Simulation summary

We ran r2SCAN+rVV10 on chalcopyrite CdSiSb2 and found that its bulk/shear modulus ratio is 2.07, its speed of sound (longitudinal) is 4.06 km s⁻¹, its transverse acoustic velocity is 2.20 km s⁻¹, its Debye sound velocity vD is 2.46 km s⁻¹, its θD is 236 K and its minimum lattice thermal conductivity is 0.49 W/m-K. When Zn2NaKP2 (space group P-3m1, #164) is calculated with SOGGA, the wavenumber of the lowest-lying optical phonon at the Brillouin zone centre (negative if imaginary) is 66.93 cm^-1.